First-principles data

Ge3Te2Se (P-3m1, #164) by r2SCAN+SOC (remark: The undoped crystal's own electrons and holes change the coefficient by 10 μV/K or more up to 10¹⁸ per cm³ at 300 K, up to 10¹⁹ at 600 K and up to 10²⁰ at 900 K, and the second set's often at heavier doping and lower temperature too. Those values hang on the gap, and on giving electrons and holes the same relaxation time. r2SCAN usually makes a gap too narrow. HSE06 gives these bands a gap of 0.29 eV) → intrinsic a-axis thermopower at 300 K 103 uV/K, intrinsic a-axis thermopower at 600 K 54 uV/K, intrinsic a-axis thermopower at 900 K 39 uV/K, intrinsic Scc(300 K) 161 uV/K, intrinsic Scc(600 K) 88 uV/K, intrinsic Scc(900 K) 60 uV/K
BeZnSn2As4 (I-4), As vacancy by r2SCAN with HSE06 band edges → unpaired electron number in the q = +1 state 0.00, unpaired electron number in the q = 0 state 1, unpaired electron number in the q = -1 state 0.00
NiCo3O6 (P2/m, #10) by r2SCAN, with independent particles → film extinction coefficient at 365 nm 1.85, film n at 365 nm 2.18
Y3NiRu (Pmmn) by DFT-r2SCAN → L* (CIELAB colour) 80, CIELAB a* -1, CIELAB b* (+ yellow, − blue) 2, chroma in the CIE L*a*b* colour space 2
Sc3Ru2Cu (P4/mmm, #123) by DFT-r2SCAN → intensity reflection coefficient at 450 nm 46 %, intensity reflection coefficient at 550 nm 46 %, intensity reflection coefficient at 633 nm 45 %, intensity reflection coefficient at 650 nm 46 %
beta-Si3N4, Zn substitutional on Si (Zn(Si)), in the growth environment that most promotes this defect by r2SCAN with HSE06 band edges (remark: further charges may be stable) → defect formation energy at the valence band maximum (q = +1) 5.30 eV, defect formation energy at the valence band maximum (q = 0) 4.91 eV, defect formation energy at the valence band maximum (q = -1) 5.94 eV, defect formation energy at the valence band maximum (q = -2) 7.67 eV
LaAgO3 (Ama2, #40) by SevenNet-l3i5 (machine-learned potential) → atomic volume 15 Å^3/atom
RbNaNpCl5 (C2/c) by r2SCAN+rVV10 → effective valence band density of states (300 K) 4e+20 cm⁻³, energy separation to the next valence band of the same spin 0.00 eV, depth of the opposite-spin valence-band top below the VBM 2.89 eV
Ca2MgIr3 (P63/mmc, #194) by DFT-r2SCAN → magnetic moment on the iridium atom 0.17 Bohr magnetons
BiSbSeTe2 (Cm, #8), 2D sheet, N = 2 layers by r2SCAN+D3(BJ) (remark: doubtful) → conduction band minimum below the vacuum level 5.1 eV
KNaGeO3 (Pna21, #33) by DFT-r2SCAN → square root of the a-axis mean-square displacement of Ge at 298 K 0.084 Å, root-mean-square displacement of germanium atoms along b at 298 K 0.083 Å, rms thermal displacement of Ge atoms parallel to c at 298 K 0.081 Å, square root of the a-axis mean-square displacement of O at 298 K 0.120 Å, root-mean-square displacement of oxygen atoms along b at 298 K 0.112 Å, rms thermal displacement of O atoms parallel to c at 298 K 0.111 Å
Ca6PtP2 (P-62m, #189) by r2SCAN+rVV10 → atomic volume 25 Å^3/atom
Rb3Mo10O30 (C2/m) by r2SCAN+U → shortest Mo–O distance 1.68 Å, shortest Rb–O distance 2.80 Å
AmNbO4 (P2/c, #13) by r2SCAN shifted to the HSE06 gap → refractive index at 589 nm at 14° to the c axis 2.12, refractive index at 589 nm for light polarized along b 2.15, n (λ = 589 nm, E at 19° to a) 2.27
alpha-Al2O3, O–F complex (O(i)–F(O)) by PBE0 (remark: the host may rearrange around F_O–O_i(+2); the host may rearrange around F_O–O_i(+1)) → (2+/+) level relative to the valence band maximum 1.25 eV
Sr2BiV3O11 (P-1), Li on Sr's site, site 2i at 0.16 0.61 0.86 by r2SCAN with HSE06 band edges (remark: further charges may be stable) → (+/-) level relative to the valence band maximum 0.95 eV, (+/-) level's depth below the conduction band minimum 3.10 eV